Calculated properties

compound, symmetry, functional, theoretical HISS band gap [eV], theoretical HISS minimum direct gap minus fundamental gap [eV]
ordered In₀.₇₅Al₀.₂₅As, No. 215, HISS, 1.38, 0.00